Calculated properties

Cu2Pd8V (C2/m, no. 12); r2SCAN; ΔEf: -0.15 eV/atom
Bi2NPSr6(10-1) slab (P21/c, no. 14), outermost layer Sr, subsurface Sr and Sr, from the bulk band edges; r²SCAN+rVV10; CBM depth below vacuum: 1.37 eV
TlAsF6 (R-3), electrons; r²SCAN + SOC; thermoelectric power at 900 K and a carrier density of 1e+18 cm⁻³: -728 uV/K; thermoelectric power at 900 K and a carrier density of 1e+19 cm⁻³: -529 uV/K; thermoelectric power at 900 K and a carrier density of 1e+20 cm⁻³: -333 uV/K; thermoelectric power at 900 K and a carrier density of 1e+21 cm⁻³: -152 uV/K
hexagonal AgCoO2(0001) covered by γ′-Cu3Al(001); r²SCAN+rVV10; shortest film–substrate distance: 2.55 Å; potential step due to the interface dipole: 0.47 eV
Ge3Pd2Ta (Pmn21, no. 31); r2SCAN; total magnetic moment per atom: 0.00 μ_B/atom
RuS2 (Pnnm, no. 58); PBEsol+DMFT; maximum PM-phase persistent d-shell moment: 0.016 μB; maximum short-time (τ = 0) d-shell moment: 1.293 μB
F3MgTl (Pm-3m, no. 221); r2SCAN; ρ: 6.98 g cm⁻³; formation energy ΔEcp relative to the most competing phases: -1 meV/atom; cohesive energy Ec: 4.36 eV/atom
B2Fe4Hf (P42/mnm, no. 136); r2SCAN; Drude plasma frequency: 3.74 eV; square root of the mean-square Fermi velocity: 3.49 ×10⁵ m/s; ρλ: 13.5 ×10⁻¹⁶ Ω m²; lowest free-carrier plasma energy: 3.64 eV; highest plasma frequency ωp in any direction: 3.93 eV; resistivity scaling figure of merit ρλ for the best axis: 13.3 ×10⁻¹⁶ Ω m²